* monoclinic TiF₃ (C2/c): r²SCAN+U unit cell volume (Z = 4) 221.1 Å³
* tetragonal N₄H₁₆HgBr₆ (P4/mnc): r²SCAN+rVV10 unit cell volume (Z = 2) 713.9 Å³
* monoclinic BiInSr₂O₂Te₃ (Cm): r2SCAN meta-GGA unit cell volume 508.3 Å³, number of formula units Z 2, volume per atom 28.24 Å³
* cubic RhAgZnH₆ (F4̄3m): r2SCAN meta-GGA unit cell volume (36 atoms) 296.9 Å³, volume per atom 8.247 Å³
* MgAgAs-type SnNiHf: DFT-LDA unit cell volume (Z = 4) 215.1 Å³
* monoclinic SnTiZrPb₃O₉ (Pm): r2SCAN meta-GGA unit cell volume (Z = 1) 206.0 Å³, volume per atom 13.73 Å³
* PbSiS4 (I-4): PET-OMAD-S (machine-learned potential) unit cell volume 315.2 Å³, number of atoms in the cell 12
* wurtz-stannite FeCu₂SiS₄: r2SCAN meta-GGA unit cell volume 286.2 Å³, number of atoms in the cell 16
* monoclinic ordered NiGe₀.₅Si₀.₅ (P2₁/m): DFT (PBEsol) unit cell volume 99.76 Å³, number of atoms in the cell 8
* orthorhombic GaScO₂ (Cmcm): r2SCAN meta-GGA unit cell volume 214.2 Å³, number of atoms in the cell 16, volume per atom 13.39 Å³
* Cs3DyF6 (C2/m): r2SCAN meta-GGA unit cell volume 475.6 Å³, number of atoms in the cell 20
* zinc-blende GaSb (F-43m): DFT (PBE) unit cell volume (Z = 4) 239.0 Å³
* orthorhombic Ca₂GeAs₂ (Cmc2₁): HSE06 hybrid DFT unit cell volume 489.3 Å³, number of atoms in the cell 20
* K2GaInO4 (P2/m): DFT (PBEsol) unit cell volume 106.0 Å³, number of formula units Z 1
* triclinic Mo₂Fe₂O₁₀H₃ (P1̄): r²SCAN+U unit cell volume 207.2 Å³, number of formula units Z 1
* tetragonal TiCrO₄ (I4̄m2): r²SCAN+rVV10 unit cell volume 130.6 Å³, number of atoms in the cell 12, volume per atom 10.88 Å³
* cubic PbCd₃Se₄ (Pm3̄m): optB88-vdW unit cell volume 205.9 Å³, number of formula units Z 1
* Ir2ZnSi (Fm-3m): r2SCAN meta-GGA unit cell volume 209.6 Å³, number of atoms in the cell 16
* rhombohedral IrB₃S₃ (R3m): r2SCAN meta-GGA unit cell volume (hexagonal axes) 256.6 Å³, number of atoms in the cell 21, volume per atom 12.22 Å³
* cubic InAg₂Tm (Fm3̄m): PET-OMat-S (machine-learned potential) unit cell volume 333.6 Å³, number of atoms in the cell 16
* cubic NbAlBa₂O₆ (Fm3̄m): DFT (PBEsol) unit cell volume (Z = 4) 504.3 Å³
* monoclinic Ba₆Se₃S₂ (C2): r2SCAN meta-GGA unit cell volume (Z = 2) 846.9 Å³, volume per atom 38.50 Å³
* Nd3N2SeBr (Pnma): r²SCAN+D4 unit cell volume (Z = 4) 687.1 Å³
* monoclinic ordered GeS₀.₇₅Se₀.₂₅ (C2/m): DFT (PBE) unit cell volume 331.5 Å³, number of atoms in the cell 16